Computed values

formula; symmetry; functional; share of the positive part of the expansion at 300 K that modes with a negative Grüneisen parameter cancel, by r2SCAN [%]; mean linear thermal expansion at 300 K in the full quasi-harmonic approximation by r2SCAN [10⁻⁶/K]
PaFeAl2; Cmcm; r2SCAN; 0.00; 9.5
orthorhombic Cd1 N1 Sc2; Cmcm; r2SCAN; 0.00; 11.7